According to r2SCAN+D3(BJ), hcp Kr [P63/mmc] (at 1.5 GPa) has a G_VRH of 5.46 GPa, a Hill-averaged Young's modulus of 14.22 GPa, a single-crystal elastic constant C11 of 19.92 GPa, a single-crystal elastic constant C12 of 9.52 GPa and a single-crystal elastic constant C13 of 6.62 GPa.
At the PBEsol level, RbCuSe [P-6m2] shows a G_VRH of 23.15 GPa, a Hill-averaged Young's modulus of 57.94 GPa, a single-crystal elastic constant C11 of 96.31 GPa, a single-crystal elastic constant C12 of 38.09 GPa, a single-crystal elastic constant C13 of 12.98 GPa and a single-crystal elastic constant C33 of 53.59 GPa.
According to Stillinger-Weber (force field), Hg3ZnS3Se [Pm] has a G_VRH of 24.53 GPa, a Hill-averaged Young's modulus of 65.68 GPa, a highest Γ-point phonon frequency of the simulation cell of 414.8 1/cm, a Poisson's ratio (Voigt–Reuss–Hill average) of 0.339, a longitudinal wave velocity of the polycrystalline aggregate of 3.751 km s⁻¹ and an aggregate shear-wave velocity VS of 1.853 km s⁻¹.
According to PET-OMAD-S (machine-learned potential), TaRh2Al5 [Cm] has a G_VRH of 50.04 GPa, a Hill-averaged Young's modulus of 134.6 GPa, a Poisson's ratio (Voigt–Reuss–Hill average) of 0.345, a longitudinal wave velocity of the polycrystalline aggregate of 5.384 km s⁻¹, an aggregate shear-wave velocity VS of 2.618 km s⁻¹ and an elastic-constant Debye temperature TD of 356.4 K.